Simulation summary

ZnO in #156
functional: DFT-HSE06
conventional cell volume (10 atoms): 119.4 Å³

CuCo2 in #12
functional: EAM (force field)
unit-cell volume (Z = 4): 136.2 Å³